DFT results

We ran r2SCAN meta-GGA on orthorhombic Sc3Ag2C (#65) and found that its nearest neighbours (Sc–C) is 2.28 Å and its nearest neighbours (Ag–Ag) is 2.71 Å.
When monoclinic Y6GaS5 (#12) is calculated with r2SCAN meta-GGA, the nearest neighbours (Y–Ga) is 2.79 Å and the nearest neighbours (Y–S) is 2.80 Å.
When triclinic C10H10HgI2N4 (#2) is calculated with r²SCAN+rVV10, the nearest neighbours (C–H) is 1.08 Å, the nearest neighbours (N–N) is 1.27 Å, the nearest neighbours (C–N) is 1.34 Å, the nearest neighbours (Hg–N) is 2.30 Å and the nearest neighbours (Hg–I) is 2.69 Å.
We ran r²SCAN+rVV10 on orthorhombic Tl2PbAt4 (#65) and found that its nearest neighbours (Pb–At) is 3.35 Å and its nearest neighbours (Tl–At) is 3.48 Å.
When monoclinic NaV5S8 (#8) is calculated with r2SCAN meta-GGA, the nearest neighbours (V–S) is 2.28 Å and the nearest neighbours (Na–S) is 3.06 Å.
We ran r2SCAN meta-GGA on monoclinic Hf2ZrCo4As4 (#6) and found that its nearest neighbours (Co–As) is 2.31 Å, its nearest neighbours (Hf–As) is 2.64 Å, its nearest neighbours (Hf–Co) is 2.71 Å and its nearest neighbours (Zr–Co) is 2.73 Å.
When cubic EuRh3C (#221) is calculated with r2SCAN meta-GGA, the nearest neighbours (Rh–C) is 2.09 Å and the nearest neighbours (Eu–Rh) is 2.96 Å.
When tetragonal La2NiZn3Ge4 (#115) is calculated with r2SCAN meta-GGA, the nearest neighbours (Zn–Ge) is 2.46 Å, the nearest neighbours (Ni–Ge) is 2.50 Å and the nearest neighbours (La–Ni) is 3.26 Å.
When orthorhombic Te2I (#62) is calculated with r²SCAN+rVV10, the nearest neighbours (Te–Te) is 2.87 Å and the nearest neighbours (Te–I) is 3.09 Å.
We ran r2SCAN meta-GGA on triclinic Eu4Pa3O12 (#1) and found that its nearest neighbours (Pa–O) is 2.07 Å and its nearest neighbours (Eu–O) is 2.37 Å.
We ran r²SCAN+rVV10 on CuMg2Cl6 (C2/m) and found that its nearest neighbours (Cu–Cl) is 2.30 Å and its nearest neighbours (Mg–Cl) is 2.41 Å.
When 36H-SiC is calculated with r2SCAN meta-GGA, the nearest neighbours (Si–C) is 1.88 Å.
When tetragonal CsAuBr2Cl (#139) is calculated with r²SCAN+rVV10, the nearest neighbours (Au–Cl) is 2.32 Å, the nearest neighbours (Au–Br) is 2.49 Å and the nearest neighbours (Cs–Br) is 3.84 Å.
When monoclinic KNaZnTe2 (#15) is calculated with r²SCAN+rVV10, the nearest neighbours (Zn–Te) is 2.65 Å, the nearest neighbours (Na–Te) is 3.00 Å and the nearest neighbours (K–Te) is 3.47 Å.
When orthorhombic CaPrO(BO3) (#62) is calculated with r2SCAN meta-GGA, the nearest neighbours (B–O) is 1.38 Å, the nearest neighbours (Ca–O) is 2.20 Å and the nearest neighbours (Pr–O) is 2.30 Å.
When triclinic Li2ZnW2O8 (#2) is calculated with r2SCAN meta-GGA, the nearest neighbours (W–O) is 1.76 Å, the nearest neighbours (Li–O) is 1.98 Å and the nearest neighbours (Zn–O) is 2.03 Å.
We ran r2SCAN meta-GGA on hexagonal Ta4Al3 (#191) and found that its nearest neighbours (Ta–Ta) is 2.46 Å and its nearest neighbours (Al–Al) is 2.56 Å.
When trigonal Ni10Ga6B (#162) is calculated with r2SCAN meta-GGA, the nearest neighbours (Ni–B) is 1.99 Å, the nearest neighbours (Ni–Ga) is 2.39 Å and the nearest neighbours (Ni–Ni) is 2.41 Å.
We ran r2SCAN meta-GGA on tetragonal V6MnFe (#139) and found that its nearest neighbours (V–Fe) is 2.54 Å, its nearest neighbours (V–Mn) is 2.54 Å and its nearest neighbours (V–V) is 2.56 Å.
When tetragonal TaRh5Zn4 (#123) is calculated with r2SCAN meta-GGA, the nearest neighbours (Rh–Zn) is 2.56 Å and the nearest neighbours (Ta–Rh) is 2.65 Å.
When hexagonal SrFe3Ge2 (#194) is calculated with r2SCAN meta-GGA, the nearest neighbours (Fe–Ge) is 2.41 Å, the nearest neighbours (Fe–Fe) is 2.54 Å and the nearest neighbours (Sr–Ge) is 3.23 Å.
We ran r²SCAN+rVV10 on tetragonal Rb3PaS8 (#121) and found that its nearest neighbours (S–S) is 2.09 Å, its nearest neighbours (Pa–S) is 2.69 Å and its nearest neighbours (Rb–S) is 3.23 Å.
We ran r2SCAN meta-GGA on Y5Rh2Pd (I4/mcm) and found that its nearest neighbours (Y–Rh) is 2.85 Å and its nearest neighbours (Y–Pd) is 3.18 Å.
When orthorhombic BaAg2InSn (#44) is calculated with r2SCAN meta-GGA, the nearest neighbours (Ag–In) is 2.79 Å, the nearest neighbours (Ag–Sn) is 2.79 Å and the nearest neighbours (Ba–Sn) is 3.65 Å.
When monoclinic Ba3CoMn2O9 (#12) is calculated with r²SCAN+U, the nearest neighbours (Co–O) is 1.86 Å, the nearest neighbours (Mn–O) is 1.90 Å and the nearest neighbours (Ba–O) is 2.83 Å.
We ran r2SCAN meta-GGA on Ca2Ni3AlGe4 (P-4m2) and found that its nearest neighbours (Ni–Ge) is 2.36 Å, its nearest neighbours (Al–Ge) is 2.52 Å and its nearest neighbours (Ca–Ge) is 3.08 Å.
We ran r²SCAN+rVV10 on orthorhombic RbAlCl4 (#62) and found that its nearest neighbours (Al–Cl) is 2.14 Å and its nearest neighbours (Rb–Cl) is 3.30 Å.
We ran r²SCAN+rVV10 on C18H15F4IrNO (P-1) and found that its nearest neighbours (H–C) is 1.09 Å, its nearest neighbours (C–O) is 1.16 Å, its nearest neighbours (N–C) is 1.16 Å, its nearest neighbours (C–F) is 1.33 Å, its nearest neighbours (C–C) is 1.38 Å and its nearest neighbours (Ir–C) is 1.83 Å.
When tetragonal YSc2AlC (#123) is calculated with r2SCAN meta-GGA, the nearest neighbours (Sc–C) is 2.27 Å, the nearest neighbours (Y–C) is 2.42 Å and the nearest neighbours (Y–Al) is 3.21 Å.
When Sn6As2TeS3 (C2/m) is calculated with r²SCAN+rVV10, the nearest neighbours (Sn–S) is 2.67 Å, the nearest neighbours (Sn–As) is 2.78 Å and the nearest neighbours (Sn–Te) is 3.05 Å.
When cubic BaZrO3 (Pm-3m) is calculated with r2SCAN meta-GGA, the nearest neighbours (Zr–O) is 2.10 Å and the nearest neighbours (Ba–O) is 2.97 Å.
When trigonal Rb3NaMo2O8 (#164) is calculated with r2SCAN meta-GGA, the nearest neighbours (Mo–O) is 1.75 Å, the nearest neighbours (Na–O) is 2.43 Å and the nearest neighbours (Rb–O) is 2.70 Å.